Simulation summary

r²SCAN predicts that Ga4Fe4N [I4/mmm] (remark: doubtful: it includes the strain energy of another functional's geometry) has an E_mix (ref. Fe8N and Ga8N, both I4/mmm) of 231.2 meV/atom.